Computed values

orthorhombic TaNb3 (space group No. 63) by MACE-MPA-0 (machine-learned potential) → volume of the unit cell 292.5 Å³, number of formula units Z 4
orthorhombic Mg2La2BiSbO (space group No. 63) by PBEsol → unit-cell volume 654.5 Å³, number of atoms in the cell 28
tetragonal ZrCoGe2 (space group No. 129) by PBEsol → unit-cell volume 125.0 Å³, number of atoms in the cell 8
PdIn3 (space group Pmmn) by PET-OMat-S (machine-learned potential) → cell volume (8 atoms) 186.3 Å³
ceria (CeO2) (space group No. 225) by r2SCAN → unit-cell volume 160.7 Å³, number of formula units Z 4
tetragonal BaAl2TiO6 (space group No. 121) by PBE → unit cell volume 217.5 Å³, number of formula units Z 2
monoclinic K2HfBr6 (space group No. 14) by r2SCAN → volume of the conventional unit cell 610.4 Å³, number of atoms in the cell 18
orthorhombic GaB3N2P2 (space group No. 44) by PET-OMat-S+D3(BJ) (machine-learned potential) → cell volume V (16 atoms) 223.4 Å³
RhAl2 (space group Fm-3m) by PBEsol → unit cell volume (Z = 4) 197.0 Å³
SrCa5Te6 (space group C2/m) by HSE06 → cell volume 798.8 Å³, number of formula units Z 2
Rh4CuZn3 (space group I4/mmm) by r2SCAN → unit-cell volume (Z = 2) 210.7 Å³, volume per atom 13.17 Å³
Al6N5P (space group P3m1) by r2SCAN → cell volume V 140.5 Å³, number of atoms in the cell 12
SrBi2O6 (space group P-31m) by r2SCAN → cell volume (Z = 1) 144.2 Å³
monoclinic CrSi2O7 (space group No. 5) by r2SCAN → unit cell volume (Z = 2) 308.6 Å³, volume per atom 15.43 Å³
W7GeSi4 (space group P4/nmm) by r2SCAN → cell volume (Z = 2) 349.4 Å³, volume per atom 14.56 Å³
orthorhombic Ni2CoIn3 (space group No. 65) by PBEsol → unit cell volume (12 atoms) 200.3 Å³
trigonal ZnAlAsS (space group No. 156) by r²SCANh → volume of the unit cell (Z = 1) 85.08 Å³
rhombohedral Nb2VFe3 (space group No. 166) by r2SCAN → volume of the unit cell (hexagonal axes) 249.7 Å³, number of formula units Z 3
Hf2CTa (space group Imm2) by r2SCAN → unit cell volume (8 atoms) 132.5 Å³
TiV3C2P2 (space group P3m1) by vdW-DF-cx → cell volume V 90.55 Å³, number of formula units Z 1
BaMg (space group Imma) by N12 → volume of the conventional unit cell (Z = 4) 322.4 Å³
tetragonal Zr4NiGa (space group No. 124) by r²SCAN+rVV10 → volume of the unit cell 230.8 Å³, number of atoms in the cell 12, volume per atom 19.23 Å³
Ti2IrPt (space group P4/mmm) by r2SCAN → unit cell volume 60.44 Å³, number of atoms in the cell 4
trigonal ZrSe2 (space group No. 164) by SevenNet-l3i5+D3(BJ) (machine-learned potential) → conventional cell volume 74.21 Å³, number of atoms in the cell 3